{"compound": "BaCuSi2P3", "space_group": "#11", "system": "H in an interstitial position (H_i), under the most favorable growth conditions for the defect", "method": "r²SCAN with HSE06 band edges", "remark": "further charges may be stable", "formation energy with Fermi level at valence band top (charge +1) [eV]": 0.88, "formation energy with Fermi level at valence band top (charge -1) [eV]": 2.71}
{"compound": "Y2PtSi2", "space_group": "#12", "method": "r2SCAN", "mean Bader charge (Y) [e]": 1.64, "mean Bader charge (Pt) [e]": -1.80, "mean Bader charge (Si) [e]": -0.74}